Computed values

According to r2SCAN, tetragonal sodium thiophosphate has a unit cell volume (16 atoms) of 341.1 Å³.
According to r2SCAN+D3(BJ)-ATM, zinc blende cadmium selenide (space group F-43m) has a volume of the conventional unit cell of 227.9 Å³ and a number of formula units Z of 4.
According to MACE-MPA-0 (machine-learned potential), LiMg7 (space group P-6m2) has a unit cell volume (8 atoms) of 179.5 Å³ and a volume per atom of 22.44 Å³.
According to PET-OMat-S (machine-learned potential), Mo3Ag (space group P2/m) has a volume of the unit cell (Z = 1) of 64.82 Å³.
At the r2SCAN level, GdIr5B3 (space group Pm) shows a unit-cell volume of 235.1 Å³ and a number of formula units Z of 2.
According to r2SCAN, MgNb (space group P-1) has a unit-cell volume (48 atoms) of 974.4 Å³.
According to vdW-DF-cx, Sc2NH2 (space group R-3m) has a unit cell volume (hexagonal axes, Z = 3) of 173.8 Å³.
At the r2SCAN0 level, Mn3Al2Si3O12 (space group Ia-3d) shows a unit cell volume (160 atoms) of 1539 Å³.
At the r2SCAN level, Li4Mn2AgAs3 (space group Imm2) shows a unit cell volume of 340.4 Å³ and a number of atoms in the cell of 20.
According to rVV10, Ti2Se3Te (space group P-6m2) has a volume of the unit cell (12 atoms) of 289.0 Å³ and a volume per atom of 24.09 Å³.
At the LDA level, LuGa3Al2P6 (space group P3m1) shows a unit cell volume of 252.3 Å³ and a number of atoms in the cell of 12.
At the r2SCAN level, Ba5Se2S2Te (space group Immm) shows a cell volume V of 734.2 Å³ and a number of formula units Z of 2.
At the rVV10 level, ScSeF (space group C2/m) shows a cell volume (Z = 4) of 220.7 Å³ and a volume per atom of 18.39 Å³.
According to r2SCAN, Mg3Ta4O12F2 (space group R-3m) has a volume of the conventional unit cell (hexagonal axes) of 802.6 Å³ and a number of atoms in the cell of 63.
According to r2SCAN, CoPd3Si8 (space group Pm-3m) has a cell volume V (Z = 1) of 179.5 Å³ and a volume per atom of 14.96 Å³.
According to PET-OMAD-S+D3(BJ) (machine-learned potential), ordered Cd0.5Zn0.5Cl2 (space group C2/m) has a cell volume of 258.7 Å³ and a number of atoms in the cell of 12.
According to PBEsol, cristobalite-type germania (space group P4_12_12) has a cell volume V of 178.3 Å³, a number of atoms in the cell of 12 and a volume per atom of 14.86 Å³.
According to PBEsol, LAO (space group R-3) has a volume of the conventional unit cell (hexagonal axes, Z = 6) of 368.3 Å³.
At the r2SCAN+rVV10 level, LiInTe (space group R-3m) shows a cell volume V (hexagonal axes, 18 atoms) of 492.3 Å³ and a volume per atom of 27.35 Å³.
According to PBEsol, K2TlGaSe6 (space group Cm) has a unit cell volume of 560.5 Å³ and a number of formula units Z of 2.
According to vdW-DF3-opt1, NbIrZn (space group P-6m2) has a unit-cell volume (Z = 1) of 45.11 Å³.
At the PBE+D3(BJ) level, fcc copper shows a unit-cell volume of 45.29 Å³ and a number of atoms in the cell of 4.
At the PET-OMat-S (machine-learned potential) level, PdNiAu6 (space group I4/mmm) shows a volume of the conventional unit cell of 267.3 Å³ and a number of formula units Z of 2.
According to r2SCAN, Hf2TaSb2 (space group I4/mmm) has a unit-cell volume of 438.6 Å³ and a number of atoms in the cell of 20.
According to r2SCAN+rVV10, BaMgS2 (space group Pnma) has a cell volume V of 416.0 Å³, a number of atoms in the cell of 16 and a volume per atom of 26.00 Å³.
According to PBEsol, HfNb2Mo3N6 (space group P3m1) has a cell volume V (Z = 1) of 124.1 Å³.
At the PET-MAD-S 1.6 (machine-learned potential) level, InGa3N4 (space group P3m1) shows a conventional cell volume of 99.12 Å³ and a number of formula units Z of 1.
According to MACE-MPA-0 (machine-learned potential), B2 AgZn has a unit cell volume (Z = 1) of 32.18 Å³.
At the r2SCAN level, VFeNi2 (space group P4/mmm) shows a unit cell volume (Z = 1) of 45.36 Å³.
At the MACE-MPA-0 (machine-learned potential) level, rhombohedral double perovskite Ba2BiSbO6 shows a unit cell volume (hexagonal axes) of 489.5 Å³ and a number of atoms in the cell of 30.
At the MACE-MPA-0 (machine-learned potential) level, IrCuAl2 (space group P4/mmm) shows a conventional cell volume of 53.53 Å³ and a number of formula units Z of 1.
According to r2SCAN, Li2BeH4 (space group Pnma) has a volume of the conventional unit cell (Z = 4) of 231.0 Å³ and a volume per atom of 8.250 Å³.